Computed values

KLiZnTe2 (P3m1); DFT-PBEsol (remark: doubtful); static dielectric constant κ 10.4
rhombohedral LaGaO₃; DFT-r2SCAN; static dielectric constant κ 30.8; vs observed: LaGaO3 (perovskite, Pnma): static permittivity 25 (298 K)
cubic CdO₂ (Pa3̄, cubic), -2.4% biaxial strain parallel to (110); DFT-PBEsol; static dielectric constant κ 10.0
Ga₃AlP₂As₂ (Fmm2, orthorhombic), +1.8% [010]/[001] shear strain; DFT-r2SCAN; static dielectric constant κ 11.7